First-principles data

Ni$_{2}$ZrN$_{2}$ [P$\bar{3}$m1, No. 164] by r2SCAN → ρ 7.42 g/cm^3, E$_{compound}$ − E$_{competing}$ phases 281 meV per atom, cohesive energy 5.48 eV atom⁻¹, total density of states (TDOS) at E$_{F}$ 0.32 per eV per atom
Li$_{2}$PbMnS$_{4}$ [I$\bar{4}$2m, No. 121] by r2SCAN → ρ 4.02 g/cm^3, cohesive energy 3.51 eV atom⁻¹, total density of states (TDOS) at E$_{F}$ 0.243 per eV per atom
LuTa$_{4}$B$_{5}$ [Cmcm, No. 63] by PBE → ρ 12.76 g/cm^3, E$_{compound}$ − E$_{competing}$ phases 23 meV per atom, cohesive energy 7.53 eV atom⁻¹, total density of states (TDOS) at E$_{F}$ 0.35 per eV per atom
RbGeIBr$_{2}$ [Pmc2$_{1}$, No. 26] by r2SCAN+rVV10 → ρ 4.15 g/cm^3, cohesive energy 2.94 eV atom⁻¹